Simulation summary

crystal; symmetry; method; remark; result
tetragonal double perovskite Sr2CdWO6; I4/m; DFT-LDA; -; "unit cell volume 263.4 Å³; number of atoms in the cell 20"
Zn6As3P; R-3m; PET-MAD-S 1.6 (machine-learned potential); -; "unit cell volume (hexagonal axes) 585.1 Å³; number of atoms in the cell 30"
TlBi2O6; P42/mnm, #136; r2SCAN meta-GGA; -; "unit cell volume (18 atoms) 261.9 Å³; volume per atom 14.55 Å³"
HfRh3B; Pm-3m, #221; r2SCAN meta-GGA; -; "unit cell volume 68.75 Å³; number of atoms in the cell 5; volume per atom 13.75 Å³"
HfZrTi2O8; P1, #1; MACE-MPA-0 (machine-learned potential); -; "unit cell volume 134.6 Å³; number of atoms in the cell 12"
Zn2Ti3O8; Cmc21, #36; r2SCAN meta-GGA; -; "unit cell volume 563.2 Å³; number of formula units Z 4"
Na2CoBr4; Cmmm, #65; r2SCAN+rVV10; -; "unit cell volume 376.2 Å³; number of atoms in the cell 14"
SnB2O3Br2; P31m, #157; rVV10; -; unit cell volume (Z = 1) 135.3 Å³
cesium-I; -; WC; doubtful: the pseudopotential, basis or grid may have caused an error; "unit cell volume 161.2 Å³; number of atoms in the cell 2; volume per atom 80.58 Å³"
Mg2BeHgTe4; P-42m, #111; MACE-MPA-0 (machine-learned potential); -; "unit cell volume 255.2 Å³; number of formula units Z 1"
CsRbCd2SbAs; Imm2, #44; PET-OMAD-S (machine-learned potential); -; "unit cell volume 772.3 Å³; number of atoms in the cell 24; volume per atom 32.18 Å³"
TiZr2N3; P-3m1, #164; PET-OMat-S (machine-learned potential); -; "unit cell volume 67.85 Å³; number of atoms in the cell 6"
V2Sn3Se10; C2/m, #12; rVV10; -; "unit cell volume 742.5 Å³; number of formula units Z 2; volume per atom 24.75 Å³"
NaInSeTe; R3m, #160; r2SCAN meta-GGA; -; "unit cell volume (hexagonal axes) 419.9 Å³; number of formula units Z 3"
Ti7Cu; I4/mmm; DFT (PBEsol); -; "unit cell volume (16 atoms) 253.5 Å³; volume per atom 15.84 Å³"
RbOH; P21/m; PET-OMAD-S (machine-learned potential); -; unit cell volume (Z = 2) 98.98 Å³
ZrTaNb2N4; P4mm, #99; r2SCAN meta-GGA; -; "unit cell volume 88.19 Å³; number of formula units Z 1"
Zn12Mo11SeO48; C2, #5; r2SCANh; -; "unit cell volume 1548 Å³; number of formula units Z 2"
SrCu2Se2; I4/mmm, #139; DFT-LDA; -; unit cell volume (10 atoms) 187.9 Å³
LaRu2Si2; I4/mmm, #139; DFT (PBE); -; "unit cell volume 179.7 Å³; number of formula units Z 2"
Mg2Zn2SSeTe2; Pm; AM05; -; unit cell volume (8 atoms) 217.0 Å³
Sc2PAs; P63/mmc, #194; PET-OMat-S (machine-learned potential); -; unit cell volume (8 atoms) 160.3 Å³
B2 cesium chloride; -; r2SCAN+rVV10; -; "unit cell volume 68.16 Å³; number of atoms in the cell 2"
Ca2Sb; P4/nmm, #129; r2SCAN+rVV10; -; unit cell volume (6 atoms) 184.8 Å³